Computed values

crystal  symmetry  functional  remark  result
LaAuGa2  R-3m  HSE06  -  unit cell volume (hexagonal axes, 12 atoms) 268.1 Å³
Sr4Sn2SbP3  Cm  r2SCAN  -  unit cell volume 589.5 Å³; number of formula units Z 2
RuAl  P42/mmc  TPSS  -  unit cell volume (Z = 4) 112.7 Å³
Tl₂HgSnTe₄  I4̄2m  r2SCAN+rVV10  -  volume of the unit cell 523.4 Å³; number of formula units Z 2
CS₃Cl₄  P1̄  r2SCAN+rVV10  -  unit-cell volume 443.4 Å³; number of atoms in the cell 16; volume per atom 27.71 Å³
Sr2BiI  Imma  PBEsol  -  volume of the conventional unit cell 1237 Å³; number of formula units Z 8
IrTe₂  C2/m  vdW-DF-cx  -  cell volume V 718.5 Å³; number of formula units Z 10
Al₄Te₄BrClI₂  P1  HSE06+D3(BJ)  -  unit cell volume 393.7 Å³; number of formula units Z 1; volume per atom 32.81 Å³
AcCuSeS  P2₁/c  r2SCAN  -  cell volume V 374.6 Å³; number of formula units Z 4
MgZnHfTiN4  P2/m  LDA  -  unit-cell volume 80.79 Å³; number of atoms in the cell 8
MgPt₆Pd  Fm3̄m  EAM (force field)  -  unit cell volume (32 atoms) 487.2 Å³
Ca2Ag  P-62m  PET-OMAD-S (machine-learned potential)  -  volume of the unit cell (Z = 3) 263.1 Å³
BiCu₂Sn  Pmmn  PET-OMat-S (machine-learned potential)  -  volume of the unit cell (8 atoms) 172.2 Å³
TiSe₃  Cmcm  rVV10  -  cell volume (Z = 4) 362.4 Å³; volume per atom 22.65 Å³
BaPbSn₂O₆  Cm  PBEsol  doubtful: it relaxed to a cell whose proportions differ from the given one's by over 8%  conventional cell volume (20 atoms) 277.0 Å³; volume per atom 13.85 Å³
GeSi3C3Sn  Cm  PBEsol  -  volume of the conventional unit cell (16 atoms) 224.6 Å³
CuSi(OH)6  P1  r2SCAN+rVV10  -  cell volume V (14 atoms) 96.60 Å³
monoclinic WP₂  -  PET-OMat-S (machine-learned potential)  -  unit cell volume (12 atoms) 179.0 Å³; volume per atom 14.92 Å³
TlHCl₂  P2₁/m  SCAN+rVV10  -  volume of the conventional unit cell (Z = 2) 196.2 Å³
CoCdB2  Amm2  PET-MAD-S 1.6 (machine-learned potential)  -  volume of the conventional unit cell (8 atoms) 86.58 Å³; volume per atom 10.82 Å³
La₈Ga₁₆O₃₅S  Cm  r2SCANh  -  cell volume (120 atoms) 1589 Å³; volume per atom 13.24 Å³
1T-TiSe₂  -  optB88-vdW  -  cell volume V (3 atoms) 68.11 Å³
γ-Ge₃N₄  -  PBE+D3(BJ)  -  cell volume 573.0 Å³; number of formula units Z 8; volume per atom 10.23 Å³
SnSi₃O₈  C2/m  rigid-ion Morse (force field)  -  cell volume V 220.0 Å³; number of formula units Z 2
Mo2SSe3  C2/m  BEEF-vdW  -  volume of the conventional unit cell 519.3 Å³; number of formula units Z 4
CaPbTe2  P4/mmm  LDA  -  cell volume 125.6 Å³; number of formula units Z 1
Na₇O₂Cl₃  I4/mmm  r2SCAN  -  unit cell volume (Z = 2) 451.0 Å³; volume per atom 18.79 Å³
MgZn₄Se₅  R3m  PET-OMat-S (machine-learned potential)  -  unit-cell volume (hexagonal axes) 728.3 Å³; number of formula units Z 3; volume per atom 24.28 Å³
NiO  P4₂/mmc  PBE  -  volume of the conventional unit cell 40.22 Å³; number of atoms in the cell 4
YbTe  Fm3̄m  LDA  -  conventional cell volume 224.0 Å³; number of formula units Z 4
Mg₂Cd₂HgS₅  Cm  HSE06  -  cell volume V (20 atoms) 487.9 Å³
NbSnS₃Se  P3m1  PBE+D3(BJ)  -  cell volume 125.8 Å³; number of atoms in the cell 6; volume per atom 20.96 Å³